Task: estimate the DFT-r2SCAN result for NiMo₆Te₈ in #1.
Answer: incompressibility 45 GPa

Task: estimate the DFT-PBEsol result for Fe₇Pt in #229.
Answer: incompressibility 202 GPa

Task: estimate the DFT-r2SCAN result for langasite-type Ba₃Ga₂Ge₄O₁₄.
Answer: incompressibility 111 GPa

Q: What does r2SCAN+rVV10 give for Ba2Sr2BiSbO in I4mm?
A: The incompressibility is 41 GPa.

Task: estimate the PET-OMat-S+D3(BJ) (machine-learned potential) result for ordered AlAs₀.₂₅Sb₀.₇₅ in #7.
Answer: incompressibility 58 GPa

Task: estimate the r2SCAN+rVV10 result for C₃₀H₃₀Dy₂N₂O₁₆ in #2.
Answer: incompressibility 25 GPa

Task: estimate the PET-OMat-S (machine-learned potential) result for cesium hexachlorocerate(IV) in #164.
Answer: incompressibility 9 GPa

Task: estimate the DFT-r2SCAN result for Sr2AuSn in P4/mmm.
Answer: incompressibility 40 GPa

Q: What does HSE06+D3(BJ) give for YZnPS in #166?
A: The incompressibility is 54 GPa.

Task: estimate the DFT-r2SCAN result for Y₂CoNi₃Ge₄ in #115.
Answer: incompressibility 131 GPa

Q: What does DFT-PBEsol give for Au3AgSn3 in R-3?
A: The incompressibility is 67 GPa.

Q: What does DFT-r2SCAN give for Sc₂Zr₂Rh₃ in #166?
A: The incompressibility is 128 GPa.

Task: estimate the DFT-r2SCAN result for BaSn₂ in #227.
Answer: incompressibility 40 GPa

Task: estimate the DFT-r2SCAN result for ordered Sr₀.₅Ca₀.₅AuAs in #164.
Answer: incompressibility 66 GPa

Task: estimate the PET-MAD-S 1.6+D3(BJ) (machine-learned potential) result for KInI₃ in #146.
Answer: incompressibility 15 GPa

Q: What does r2SCAN+rVV10 give for Sr₂MgBiSb in #36?
A: The incompressibility is 32 GPa.

Task: estimate the DFT-r2SCAN result for Ti₃Mo₂SiC₄ in #194.
Answer: incompressibility 261 GPa

Task: estimate the DFT-r2SCAN result for Zr₈Ni₃Ag in #123.
Answer: incompressibility 119 GPa

Task: estimate the DFT-r2SCAN result for AgBSe₂ in #15.
Answer: incompressibility 47 GPa

Task: estimate the r2SCAN+U result for MnTiO4 in P2/c.
Answer: incompressibility 228 GPa

Q: What does DFT-PBEsol give for NiCuAl₃ in #156?
A: The incompressibility is 130 GPa.

Q: What does DFT-r2SCAN give for Mn₂Ru₃Ga in #65?
A: The incompressibility is 214 GPa.

Task: estimate the DFT-r2SCAN result for CrPt₉Zn₂ in #123.
Answer: incompressibility 235 GPa

Q: What does DFT-r2SCAN give for Cs₆W₂O₉ in #225?
A: The incompressibility is 23 GPa.

Q: What does DFT-r2SCAN give for Ta5WMo6 in Immm?
A: The incompressibility is 252 GPa.

Task: estimate the DFT-r2SCAN result for RbNbS₂ in #194.
Answer: incompressibility 75 GPa

Task: estimate the DFT-PBEsol result for ordered KI₁.₅Cl₀.₅ in #2.
Answer: incompressibility 9 GPa

In experiments on CaCO3 (calcite, R-3c), the bulk modulus is 76.8 GPa (isotropic polycrystal average).
Task: estimate the DFT-r2SCAN result for calcium carbonate in #150.
Answer: incompressibility 83 GPa

Task: estimate the DFT-r2SCAN result for ScHfRuCu in #99.
Answer: incompressibility 137 GPa

Task: estimate the DFT-r2SCAN result for SrTiSi₂O₇ in #5.
Answer: incompressibility 147 GPa

Task: estimate the DFT-r2SCAN result for Dy₂UC₃ in #12.
Answer: incompressibility 157 GPa

Task: estimate the DFT-PBEsol result for MgSiPBi in #24.
Answer: incompressibility 50 GPa